Calculations on Cs4SiTe4 (P-43n, #218) with r2SCAN+rVV10 yield an E_above_hull of 0.0 meV/atom, a crystal binding energy relative to isolated atoms of 3.04 eV per atom, a ρ_calc of 4.16 g/cm³ and a ΔE_f with SOC of -1.045 eV per atom.
Calculations on Ag4S5Ti (I4, #79) with DFT-r2SCAN yield an E_above_hull of 75 meV/atom, a crystal binding energy relative to isolated atoms of 3.55 eV per atom and a ρ_calc of 5.34 g/cm³.